First-principles data

KHF$_{2}$ (space group R-3m, no. 166)
functional: DD-RSH-CAM
computed minimum vertical band gap: 13.93 eV

Zr2IrCo3 (space group R-3m)
functional: RPA@r2SCAN
E$_{form}$: -0.44 eV/atom

WSi (space group P2$_{1}$3, no. 198)
functional: r2SCAN meta-GGA
modulus of rigidity: 143 GPa
E-modulus: 359 GPa
Poisson ratio: 0.26
D$_{calc}$: 12.3 g/cm^3
K: 249 GPa
elastic anisotropy (universal index): 0.00

melt-quenched amorphous Zn$_{0.42}$Ge$_{0.3}$Si$_{0.2}$In$_{0.08}$O$_{x}$
functional: r2SCAN+rVV10
remark: a learned potential made the glass; this method failed its lab check; its conductivities tend to be low
κ$_{AF}$(100 K): 0.400 W/mK
κ$_{AF}$(150 K): 0.509 W/mK
κ$_{AF}$(200 K): 0.577 W/mK
κ$_{AF}$(250 K): 0.622 W/mK
κ$_{AF}$(400 K): 0.695 W/mK
κ$_{AF}$(500 K): 0.718 W/mK